DFT (r2SCAN) predicts that WTa<sub>4</sub>C<sub>5</sub> (I4/m) has a net magnetic moment of 0.00 μB per formula unit. HSEsol predicts that Th<sub>4</sub>CN<sub>3</sub> (Pm-3m) has a net magnetic moment of 0.00 μB per formula unit. B3LYP gives Li<sub>7</sub>Ge<sub>2</sub>B<sub>3</sub>O<sub>12</sub> (I-4) a net magnetic moment of 0.00 μB per formula unit. DFT (PBEsol) gives CoKO<sub>2</sub> (P4/nmm) (remark: not the ground state) a net magnetic moment of 4.00 μB per formula unit. DFT (LDA) predicts that Mn<sub>2</sub>CrI<sub>6</sub> (C2/m) (remark: other calculations of this phase find no net moment) has a net magnetic moment of 13.98 μB per formula unit. DFT (r2SCAN) gives ZnCaF<sub>4</sub> (Cmc2<sub>1</sub>) a net magnetic moment of 0.00 μB per formula unit. DFT (r2SCAN) predicts that AlAgCs<sub>2</sub>F<sub>6</sub> (Fm-3m) has a net magnetic moment of 0.00 μB per formula unit. DFT (r2SCAN) predicts that Rh<sub>4</sub>Mn<sub>3</sub>Ge (I4/mmm) has a net magnetic moment of 13.46 μB per formula unit. DFT (r2SCAN) predicts that Mn<sub>2</sub>RbO<sub>3</sub> (R-3m) (remark: another spin order may be lower) has a net magnetic moment of 7.84 μB per formula unit. DFT (r2SCAN) predicts that Li3PtSi (P63/mmc) has a net magnetic moment of 0.00 μB per formula unit. DFT (r2SCAN) predicts that Hf<sub>3</sub>SiN (Cmcm) has a net magnetic moment of 0.00 μB per formula unit. DFT (r2SCAN) predicts that LiPd2Al (Fm-3m) has a net magnetic moment of 0.00 μB per formula unit. DFT (r2SCAN) predicts that Be<sub>3</sub>Si<sub>2</sub>B<sub>2</sub>O<sub>10</sub> (Pbcn) has a net magnetic moment of 0.00 μB per formula unit. DFT (r2SCAN) gives TiRe2Al (Fm-3m) a net magnetic moment of 0.00 μB per formula unit. HSEsol predicts that trichromium dicarbide (Pnma) (remark: in its own antiferromagnetic order) has a net magnetic moment of 0.00 μB per formula unit. DFT (r2SCAN) gives Ni4Ge3Si (P21/m) a net magnetic moment of 0.00 μB per formula unit. DFT (r2SCAN) predicts that Y3InO6 (R-3) has a net magnetic moment of 0.00 μB per formula unit. DFT (PBE) gives FeMnSr<sub>2</sub>O<sub>6</sub> (P4/mmm) (remark: other calculations of this phase find no net moment) a net magnetic moment of 6.63 μB per formula unit. hybrid DFT (HSE06) predicts that MgNiGe2O6 (R3) has a net magnetic moment of 0.00 μB per formula unit. DFT (r2SCAN) gives Y4Ag4O9 (Cm) a net magnetic moment of 0.00 μB per formula unit. DFT (PBEsol) gives Pd2Co3 (I4/mmm) a net magnetic moment of 5.86 μB per formula unit. DFT (r2SCAN) predicts that CrAl<sub>2</sub>Bi<sub>8</sub>Si<sub>9</sub>O<sub>36</sub> (Pm) has a net magnetic moment of 0.00 μB per formula unit. DFT (r2SCAN) gives NiHfH (Cmcm) a net magnetic moment of 0.00 μB per formula unit. r²SCAN+rVV10 predicts that iron(III) oxyhydroxide (R3m) has a net magnetic moment of 0.00 μB per formula unit. r²SCAN+U predicts that Co<sub>3</sub>CaAs<sub>8</sub>O<sub>16</sub> (P-4b2) has a net magnetic moment of 0.00 μB per formula unit. DFT (r2SCAN) gives YRh3Si2 (Imma) a net magnetic moment of 0.00 μB per formula unit. BEEF-vdW predicts that InCo<sub>2</sub>Ge (Fm-3m) has a net magnetic moment of 1.45 μB per formula unit. hybrid DFT (HSE06) predicts that HfZrO2S2 (P4mm) has a net magnetic moment of 0.00 μB per formula unit. DFT (r2SCAN) predicts that Mg<sub>2</sub>AlO<sub>5</sub>B (P2/m) has a net magnetic moment of 0.00 μB per formula unit. r²SCAN+rVV10 gives OsTb<sub>3</sub>Cl<sub>3</sub> (P2<sub>1</sub>/m) (remark: 4f moments left out) a net magnetic moment of 0.00 μB per formula unit. r²SCAN+SOC gives Al<sub>3</sub>CoAg<sub>2</sub> (P4/mmm) (remark: another spin order may be lower) a net magnetic moment of 0.80 μB per formula unit. DFT (PBEsol) gives MnNi<sub>2</sub>Co (R-3m) (remark: another spin order may be lower) a net magnetic moment of 2.26 μB per formula unit.